Simulation summary

r2SCAN gives ZrMoN2 (space group P-6m2) a lowest optical phonon at the zone centre (negative if imaginary) of 128.9 cm⁻¹, a resistivity from phonons at 300 K (in the basal plane) of 64.08 μΩ cm, a resistivity from phonons at 300 K (along c) of 105.4 μΩ cm, an electron-phonon coupling constant λ of 0.546 and an electrons' mean free path at 300 K of 3.020 nm. PBEsol gives antiperovskite Sr3NSb (space group Pm-3m) a lowest optical phonon at the zone centre (negative if imaginary) of 77.42 cm⁻¹, a mean lattice thermal conductivity at 300 K of 2.557 W/(m K) and a mean lattice thermal conductivity at 300 K with a single isotope of each element of 2.565 W/(m K). GFN1-xTB (tight binding) predicts that Al4As3Sb (space group I-42m) has a lowest optical phonon at the zone centre (negative if imaginary) of 22.91 cm⁻¹. r2SCAN gives HfRuPtSi2 (space group I-4m2) a lowest optical phonon at the zone centre (negative if imaginary) of 79.37 cm⁻¹. PBEsol predicts that TiNbTaAl5 (space group P4/mmm) has a lowest optical phonon at the zone centre (negative if imaginary) of 130.5 cm⁻¹, a resistivity from phonons at 300 K (in the basal plane) of 14.42 μΩ cm, a resistivity from phonons at 300 K (along c) of 37.15 μΩ cm, an electron-phonon coupling constant λ of 0.189 and an electrons' mean free path at 300 K of 14.11 nm. EAM (force field) predicts that γ-TiAl (space group P4/mmm) (at 4 GPa) has a lowest optical phonon at the zone centre (negative if imaginary) of 292.2 cm⁻¹. Measurements on unstrained HfC (cubic (A1), Fm-3m) find a resistivity of 37 μΩ cm. Measurements on unstrained HfC (rock salt, Fm-3m) find a resistivity of 45 μΩ cm. PBEsol predicts that rock salt HfC (space group Fm-3m) (uniaxial ε_[001] = +3%, ε_⊥ = 0) has a lowest optical phonon at the zone centre (negative if imaginary) of 367.1 cm⁻¹, a resistivity from phonons at 300 K (in the basal plane) of 14.72 μΩ cm, a resistivity from phonons at 300 K (along c) of 17.21 μΩ cm, an electron-phonon coupling constant λ of 0.198 and an electrons' mean free path at 300 K of 20.50 nm. MACE-MPA-0 (machine-learned potential) gives AlB2-type TaB2 (space group P6/mmm) (sheared by +3.6% between the [1-100] and [0001] axes) a lowest optical phonon at the zone centre (negative if imaginary) of 340.1 cm⁻¹. PBEsol predicts that ScInN2 (space group R-3m) has a lowest optical phonon at the zone centre (negative if imaginary) of 133.2 cm⁻¹, a mean electronic relative permittivity of 9.088, a mean lattice thermal conductivity at 300 K of 11.92 W/(m K), a lattice thermal conductivity across the c axis at 300 K of 12.47 W/(m K), a lattice thermal conductivity along the c axis at 300 K of 10.83 W/(m K) and a mean lattice thermal conductivity at 300 K with a single isotope of each element of 11.93 W/(m K). r2SCAN predicts that SrMg2N2 (space group P-3m1) has a lowest optical phonon at the zone centre (negative if imaginary) of 140.3 cm⁻¹. PBEsol gives ordered Ga0.25Al0.75N (space group P-4m2) (+1% uniaxial strain parallel to [001]) a lowest optical phonon at the zone centre (negative if imaginary) of 181.1 cm⁻¹. GFN1-xTB (tight binding) predicts that PtS2 (space group P-3m1) has a lowest optical phonon at the zone centre (negative if imaginary) of -233.7 cm⁻¹. PBEsol gives MgCdS2 (space group P3m1) a lowest optical phonon at the zone centre (negative if imaginary) of 59.70 cm⁻¹, a mean lattice thermal conductivity at 300 K of 12.21 W/(m K), a lattice thermal conductivity across the c axis at 300 K of 13.44 W/(m K), a lattice thermal conductivity along the c axis at 300 K of 9.741 W/(m K) and a mean lattice thermal conductivity at 300 K with a single isotope of each element of 12.61 W/(m K). PET-OMat-S (machine-learned potential) gives Li5Zr2 (space group R-3m) a lowest optical phonon at the zone centre (negative if imaginary) of 84.53 cm⁻¹. PBE predicts that B2 CoAl (+0.75% uniaxial strain parallel to [110]) has a lowest optical phonon at the zone centre (negative if imaginary) of 323.4 cm⁻¹. PET-OMAD-S (machine-learned potential) gives dolomite CaMgC2O6 (space group R-3) (P = 4 GPa) a lowest optical phonon at the zone centre (negative if imaginary) of 128.8 cm⁻¹.